DFT results

Crystal  Space group  Case  Method  Remark  Phonon contribution to the basal-plane electrical resistivity at 300 K [uOhm cm]  Phonon resistivity ρph parallel to c at T = 300 K [uOhm cm]  λ  Electron mean free path at 300 K [nm]  measured
Au  -  -0.75% uniaxial strain along [111]  r²SCAN  doubtful: the cell may not be fully relaxed  2.915  2.815  0.211  30.67  unstrained Au (Fm-3m): resistivity = 2.3 μΩ cm (bonding wire), resistivity = 2.4 μΩ cm (300 K), electron–phonon coupling constant = 0.13 (femtosecond pump-probe reflectivity)
CuAl4Si  R-3m, #166  on the lattice of PtAl4Si  r²SCAN  -  11.63  22.25  0.493  9.715  -
MgPt2Ga  P4/mmm, #123  -  r²SCAN  -  6.171  3.168  0.229  29.04  -
Nb5Cu  P4/mmm, #123  -  r²SCAN  -  23.35  44.73  0.969  3.061  -
ordered Ba0.5Sr0.5Zn2  P6/mmm, #191  -  r²SCAN  -  31.05  81.26  0.737  4.237  -
RuNi3Si8  Pm-3m  +2.4% biaxial strain in the (001) plane, other dimensions held  GGA-PBEsol  -  14.54  14.83  0.264  14.58  -
Y2AuCuGe2  P3m1, #156  -  GGA-PBEsol  doubtful  44.46  137.6  0.135  22.36  -